Computed values

We ran PBEsol on LaY2In (P4/mmm) and found that its density of states within about 0.2 eV of the Fermi energy is 0.979 states/eV per atom and its mean Fermi speed is 2.924 10⁵ m/s.

When SrNi2O4 (P2_1/m) (u: 10.5, double counting: following, kelvin: 600) is calculated with PBEsol+DMFT at 600 K with U = 10.5 eV, the magnetic-ion character at the poorer band edge in DMFT, set to 0 if gapless or if a wide band determines the gap is 0.00 %.